Na6AsPS8 (Pm, #6)
functional: HSE06 hybrid DFT
calculated energy gap: 3.4 eV

KLiMnN2 (C2/m)
functional: HSE06 hybrid DFT
calculated energy gap: 0.0 eV

Li2PbTeO6 (R-3, #148)
functional: HSE06 hybrid DFT
calculated energy gap: 2.5 eV

CoCu2Al7 (P4/mnc, #128)
functional: r2SCAN meta-GGA
calculated energy gap: 0.0 eV

Sc4Zn3CuSn4 (Imm2, #44)
functional: DFT-LDA
calculated energy gap: 0.0 eV

Li3Rh (Fm-3m, #225)
functional: r2SCAN meta-GGA
calculated energy gap: 0.0 eV

SrLaMgTaO6 (Pc, #7)
functional: HSE06 hybrid DFT
calculated energy gap: 5.9 eV

Ba2InF7 (P21/c)
functional: HSE06 hybrid DFT
calculated energy gap: 7.5 eV

HfZr4N4 (I4/m, #87)
functional: HSE06 hybrid DFT
calculated energy gap: 0.0 eV

Rb2BaP2O7 (R32, #155)
functional: r2SCAN meta-GGA
calculated energy gap: 4.9 eV

Li3Cr4O8 (R-3m, #166)
functional: r2SCAN+U
calculated energy gap: 0.5 eV

Cu2ZnSiTe2Se2 (P1, #1)
functional: HSE06+D3
calculated energy gap: 1.9 eV

Ba3Zn2Sb2As2 (C2/m)
functional: r2SCAN+rVV10
calculated energy gap: 0.0 eV

SrCa5O6 (C2/m, #12), -1.5% biaxial strain in the (001) plane, other dimensions held
functional: HISS
calculated energy gap: 6.0 eV

Rb2HgF4 (I4/mmm, #139)
functional: HSE06 hybrid DFT
calculated energy gap: 3.6 eV

LiSrPdF6 (C2, #5)
functional: HSE06 hybrid DFT
calculated energy gap: 2.6 eV